BaAu3In4 (P4/mmm); r2SCAN (remark: metallic, and in good metals electrons carry most of the heat); B/G 2.79; longitudinal sound velocity v_L 3.15 km s⁻¹; speed of sound (transverse waves) 1.55 km s⁻¹; mean acoustic wave velocity 1.74 km s⁻¹; Debye temperature 177 K; minimum lattice thermal conductivity 0.40 W/(m K)
ZrAu3 (Pmmn, no. 59); r2SCAN (remark: metallic, and in good metals electrons carry most of the heat); B/G 3.33; longitudinal sound velocity v_L 3.79 km s⁻¹; speed of sound (transverse waves) 1.75 km s⁻¹; mean acoustic wave velocity 1.98 km s⁻¹; Debye temperature 223 K; minimum lattice thermal conductivity 0.59 W/(m K)
CsVBr3 (P6_3/mmc, no. 194); r2SCAN+U+rVV10; B/G 2.04; longitudinal sound velocity v_L 2.67 km s⁻¹; speed of sound (transverse waves) 1.46 km s⁻¹; mean acoustic wave velocity 1.62 km s⁻¹; Debye temperature 154 K; minimum lattice thermal conductivity 0.31 W/(m K)
Cu2IrGa (P4/mmm); r2SCAN (remark: metallic, and in good metals electrons carry most of the heat); B/G 2.43; longitudinal sound velocity v_L 4.97 km s⁻¹; speed of sound (transverse waves) 2.57 km s⁻¹; mean acoustic wave velocity 2.87 km s⁻¹; Debye temperature 366 K; minimum lattice thermal conductivity 1.0 W/(m K)
C20H14N2 (P-1, no. 2); r2SCAN+rVV10; B/G 2.33; longitudinal sound velocity v_L 3.96 km s⁻¹; speed of sound (transverse waves) 2.07 km s⁻¹; mean acoustic wave velocity 2.32 km s⁻¹; Debye temperature 322 K; minimum lattice thermal conductivity 0.99 W/(m K)
Ti3PdZn2 (P4mm, no. 99); r2SCAN (remark: metallic, and in good metals electrons carry most of the heat); B/G 2.24; longitudinal sound velocity v_L 5.66 km s⁻¹; speed of sound (transverse waves) 2.99 km s⁻¹; mean acoustic wave velocity 3.35 km s⁻¹; Debye temperature 400 K; minimum lattice thermal conductivity 1.0 W/(m K)
Ca3Rh4Ga4 (I-43m); r2SCAN (remark: metallic, and in good metals electrons carry most of the heat); B/G 2.76; longitudinal sound velocity v_L 4.94 km s⁻¹; speed of sound (transverse waves) 2.44 km s⁻¹; mean acoustic wave velocity 2.74 km s⁻¹; Debye temperature 301 K; minimum lattice thermal conductivity 0.75 W/(m K)
CaMnTi(PO4)3 (Cc); r2SCAN+U; B/G 2.97; longitudinal sound velocity v_L 7.68 km s⁻¹; speed of sound (transverse waves) 3.70 km s⁻¹; mean acoustic wave velocity 4.16 km s⁻¹; Debye temperature 529 K; minimum lattice thermal conductivity 1.5 W/(m K)